Formula & Space group & System & Functional & Result & expt. \\
\hline
VTeSe$_{4}$ & C2/m, #12 & two-dimensional crystal, thickness of 4 layers & PBEsol+DMFT & γ 42.096 mJ/(mol K²) & - \\
La$_{3}$Cd$_{2}$As$_{6}$ & C2/m, #12 & - & r²SCAN & distance to the convex hull 15 meV atom⁻¹; cohesive energy 3.90 eV/atom; N(E$_{F}$) 0.10 per eV per atom; band value of the electronic specific heat coefficient 2.6 mJ/(mol K²); mass density 6.63 g/cm3 & - \\
La$_{3}$YAg$_{2}$ & Pmc2$_{1}$, #26 & - & r²SCAN & distance to the convex hull 19 meV atom⁻¹; cohesive energy 3.79 eV/atom; N(E$_{F}$) 0.97 per eV per atom; band value of the electronic specific heat coefficient 13.80 mJ/(mol K²); mass density 6.62 g/cm3 & - \\
CuSnSb & F-43m, #216 & - & r²SCAN & distance to the convex hull 134 meV atom⁻¹; cohesive energy 3.11 eV/atom; N(E$_{F}$) 0.17 per eV per atom; band value of the electronic specific heat coefficient 1.20 mJ/(mol K²); mass density 7.30 g/cm3; heat of formation with spin-orbit effects included 0.126 eV/atom & - \\
CoNi & Pnma & (010) surface, 7.9 Å film & PBEsol+DMFT & γ 56.70 mJ/(mol K²) & - \\
CdInPTe & R3m, #160 & - & PET-OMAD-S (machine-learned potential) & wavenumber of the lowest-lying optical phonon at the Brillouin zone centre (negative if imaginary) 38.88 1/cm; average linear thermal expansion coefficient at 300 K 4.132 ppm/°C; Grüneisen constant γ at 300 K 0.469; molar heat capacity at constant pressure and 300 K 94.56 J/(mol K); S(298.15 K) 159.40 J/(mol K) & - \\
ScNiSi$_{2}$ & Cmcm, #63 & temperature: melting, phases: both & ab initio molecular dynamics (r²SCAN, at a learned potential's melting point) & latent heat of melting from ab initio MD 131.2 kJ/mol; ΔV$_{fus}$/V$_{solid}$ 6.7 %; ρ$_{liq}$ at the calculated T$_{m}$ (AIMD) 3.95 g/cm3; liquid-phase diffusion constant ⟨D⟩ averaged over all atoms at the computed melting point, from DFT-MD 2.1 10⁻⁵ cm²/s; electronic DOS at E$_{F}$ of the melt from ab initio molecular dynamics at the calculated melting temperature 0.52 per eV and atom; V$_{solid}$ at the calculated melting point T$_{m}$ (ab initio MD) 15.73 Å3/atom & - \\
Fe$_{2}$NbSe$_{3}$ & P2$_{1}$/m, #11 & - & r²SCAN+rVV10 & distance to the convex hull 85 meV atom⁻¹; cohesive energy 4.69 eV/atom; N(E$_{F}$) 0.18 per eV per atom; band value of the electronic specific heat coefficient 2.52 mJ/(mol K²); mass density 5.97 g/cm3 & - \\
CsEuS2 & P63/mmc & - & r²SCAN+rVV10 & distance to the convex hull 28 meV atom⁻¹; cohesive energy 4.19 eV/atom; N(E$_{F}$) 0.66 per eV per atom; band value of the electronic specific heat coefficient 6.24 mJ/(mol K²); mass density 4.79 g/cm3 & - \\
LiNbO3-type magnesium metasilicate (MgSiO3) & - & - & r²SCAN & wavenumber of the lowest-lying optical phonon at the Brillouin zone centre (negative if imaginary) 288.1 1/cm; average linear thermal expansion coefficient at 300 K 5.460 ppm/°C; Grüneisen constant γ at 300 K 1.266; molar heat capacity at constant pressure and 300 K 79.90 J/(mol K); S(298.15 K) 52.90 J/(mol K) & MgSiO3 (orthoenstatite, Pbca): standard entropy 66.27 J/(mol K) (298 K, calorimetry); MgSiO3 (orthorhombic): Grüneisen parameter 0.926 (298 K, from measured expansion, bulk modulus and heat capacity); MgSiO3 (phase not stated): linear thermal expansion coefficient 12 10⁻⁶/K, heat capacity 19.45 cal/(mol K) (298.15 K) \\
langasite-type Sr$_{3}$Fe$_{3}$TaSi$_{2}$O$_{14}$ & - & - & r²SCAN+U & Cv (T = 50 K) 87 J/(mol K); Cv (T = 100 K) 198 J/(mol K); Cv (T = 200 K) 338 J/(mol K); Cv (T = 298 K) 421 J/(mol K); Cv (T = 600 K) 522 J/(mol K); Cv (T = 1000 K) 552 J/(mol K) & - \\
AgCuPdBr$_{6}$ & P4$_{2}$nm, #102 & - & r²SCAN+rVV10 & distance to the convex hull 34 meV atom⁻¹; cohesive energy 2.66 eV/atom; N(E$_{F}$) 0.38 per eV per atom; band value of the electronic specific heat coefficient 8.10 mJ/(mol K²); mass density 5.59 g/cm3 & - \\
YCuSi3 & P2/m & - & r²SCAN & distance to the convex hull 79 meV atom⁻¹; cohesive energy 4.86 eV/atom; N(E$_{F}$) 0.16 per eV per atom; band value of the electronic specific heat coefficient 1.90 mJ/(mol K²); mass density 4.63 g/cm3 & - \\
Ta$_{3}$Mo$_{5}$ & Immm, #71 & - & r²SCAN & distance to the convex hull 4 meV atom⁻¹; cohesive energy 6.69 eV/atom; N(E$_{F}$) 0.45 per eV per atom; band value of the electronic specific heat coefficient 8.56 mJ/(mol K²); mass density 12.95 g/cm3; heat of formation with spin-orbit effects included -0.194 eV/atom & - \\
Sc$_{8}$Ga$_{2}$Ge & C2/m, #12 & - & r²SCAN & distance to the convex hull 93 meV atom⁻¹; cohesive energy 4.22 eV/atom; N(E$_{F}$) 0.61 per eV per atom; band value of the electronic specific heat coefficient 15.9 mJ/(mol K²); mass density 3.97 g/cm3 & - \\
La$_{3}$Pd$_{2}$Zn$_{2}$Ge$_{4}$ & Immm, #71 & - & r²SCAN & distance to the convex hull 5 meV atom⁻¹; cohesive energy 4.35 eV/atom; N(E$_{F}$) 0.43 per eV per atom; band value of the electronic specific heat coefficient 11.2 mJ/(mol K²); mass density 7.40 g/cm3 & - \\